- orthorhombic strontium osmium oxide (SrOsO3) [No. 62]: DFT (r2SCAN) mass density 8.78 g/cm3, decomposition energy (negative if stable) 68 meV atom⁻¹, crystal binding energy relative to isolated atoms 5.62 eV per atom, total density of states (TDOS) at EF 0.22 per eV per atom
- orthorhombic WOF4 [No. 29]: DFT (r2SCAN) mass density 4.57 g/cm3, decomposition energy (negative if stable) 33 meV atom⁻¹, crystal binding energy relative to isolated atoms 5.15 eV per atom; vs experimental value: WOF4 (monoclinic, C2/m): density 5.07 g/cm³